compound, symmetry, method, reciprocal screening length [Å⁻¹]
BeSnP₂, I4̄2d, a fit to the RPA's screening (on r2SCAN's bands), 1.24
beta-Si₃N₄, -, a fit to the RPA's screening (on r2SCAN's bands), 1.44
Cu₄PSe₄I, I4̄, a fit to the RPA's screening (on r2SCAN's bands), 1.23
CaSeO₄, I4₁/a, a fit to the RPA's screening (on r2SCAN's bands), 1.47